Simulation summary

r2SCAN meta-GGA predicts that triclinic Rb2SbO(OH)5 [P-1] has an energy above hull of 0.0 meV/atom, a cohesive energy of 3.77 eV/atom, a density of 3.94 g/cm³ and a formation energy with spin-orbit coupling of -1.423 eV/atom.

r2SCAN+rVV10 with HSE06 band edges predicts that Se vacancy in MoSeS [P-3m1] has a transition level above valence band (0/-1) of 0.81 eV and a transition level below conduction band (0/-1) of 0.45 eV.

r2SCAN meta-GGA gives tetragonal Sr2Cu4ZnGe3 [P-4m2] a reflectance (450 nm) of 47 %, a reflectance (550 nm) of 57 %, a reflectance (633 nm) of 63 % and a reflectance (650 nm) of 63 %.

r2SCAN+rVV10 predicts that monoclinic C8H8N6NiS2 [P21/c] has a nearest neighbours (N–H) of 1.02 Å, a nearest neighbours (C–H) of 1.08 Å, a nearest neighbours (C–N) of 1.17 Å, a nearest neighbours (C–S) of 1.63 Å and a nearest neighbours (Ni–N) of 2.01 Å.

r2SCAN meta-GGA gives monoclinic aluminum niobate(111) surface [C2/m] a surface energy of 0.67 J/m².

CCSD(T) embedded in RPA+ predicts that Ni_i diffusion in germanium dioxide (α-quartz, 1+ charge state, unpaired electrons: 1) (remark: The program warned of embedding_open_shell_cut; this method missed its lab check) has a migration barrier (along [0 0 1]) of 0.26 eV.

r2SCAN meta-GGA predicts that orthorhombic Cr5FeIr6 [Immm] has a volume of 13.5 Å³ per atom.

MACE-MPA-0+D3(BJ) (machine-learned potential) predicts that trigonal sulfur [P3221] (+3% (11-20) biaxial strain) has an energy relative to the unstrained cell of 6.870 meV/atom and a mean in-plane stress, positive in tension of 1.360 GPa.